Calculated properties

When the lithium terbium yttrium sulfide Li4TbY3S8 (space group R-3m) is calculated with r²SCAN, the electron DOS mass mde is 1.2 m_e, the effective density of states in the conduction band at 300 K is 3.4e+19 cm⁻³, the CB1–CB2 separation is 0.00 eV, the mh* is 0.97 m_e, the hole DOS effective mass is 2.7 m_e and the valence band effective density of states Nv at 300 K is 1.1e+20 cm⁻³.

When RaLuSi4N7 (space group P63mc) is calculated with r²SCAN, the electron DOS mass mde is 0.46 m_e, the effective density of states in the conduction band at 300 K is 7.7e+18 cm⁻³, the CB1–CB2 separation is 0.19 eV, the mh* is 2.3 m_e, the hole DOS effective mass is 6.3 m_e and the valence band effective density of states Nv at 300 K is 3.9e+20 cm⁻³.

When ordered K0.5Li0.5F (space group P4/nmm) is calculated with r²SCAN, the electron DOS mass mde is 0.62 m_e, the effective density of states in the conduction band at 300 K is 1.2e+19 cm⁻³, the CB1–CB2 separation is 1.68 eV, the mh* is 2.3 m_e, the hole DOS effective mass is 9.5 m_e and the valence band effective density of states Nv at 300 K is 7.4e+20 cm⁻³.

We ran r2SCAN+U on the barium cobalt ruthenium oxide Ba3Co2RuO9 (space group Cm) and found that its electron DOS mass mde is 16 m_e, its effective density of states in the conduction band at 300 K is 1.7e+21 cm⁻³, its energy difference from the first conduction band to the next with the same spin is 0.16 eV, its mh* is 30 m_e, its hole DOS effective mass is 16 m_e and its valence band effective density of states Nv at 300 K is 1.6e+21 cm⁻³.

We ran r²SCAN on the lithium silver calcium chloride LiAgCaCl4 (space group Imma) and found that its electron DOS mass mde is 0.47 m_e, its effective density of states in the conduction band at 300 K is 8.1e+18 cm⁻³, its CB1–CB2 separation is 1.12 eV, its mh* is 3.2 m_e, its hole DOS effective mass is 3.7 m_e and its valence band effective density of states Nv at 300 K is 1.8e+20 cm⁻³.

When the rubidium potassium fluoride RbKF3 (space group Imma) is calculated with r²SCAN, the electron DOS mass mde is 11 m_e, the effective density of states in the conduction band at 300 K is 9e+20 cm⁻³, the energy difference from the first conduction band to the next with the same spin is 0.00 eV, the mh* is 3.3 m_e, the hole DOS effective mass is 10 m_e and the valence band effective density of states Nv at 300 K is 8.4e+20 cm⁻³.

When the cadmium iron oxide Cd6FeO8 (space group I4/mmm) is calculated with r2SCAN+U, the electron DOS mass mde is 1.3 m_e, the effective density of states in the conduction band at 300 K is 3.7e+19 cm⁻³, the energy difference from the first conduction band to the next with the same spin is 3.16 eV, the opposite-spin CB edge relative to the overall CB minimum is 0.32 eV, the mh* is 0.99 m_e and the hole DOS effective mass is 1.1 m_e.

We ran r2SCAN+U on the francium sodium iron fluoride Fr2NaFeF6 (space group Fm-3m) and found that its electron DOS mass mde is 42 m_e, its effective density of states in the conduction band at 300 K is 6.8e+21 cm⁻³, its energy difference from the first conduction band to the next with the same spin is 0.00 eV, its mh* is 13 m_e, its hole DOS effective mass is 11 m_e and its valence band effective density of states Nv at 300 K is 9.3e+20 cm⁻³.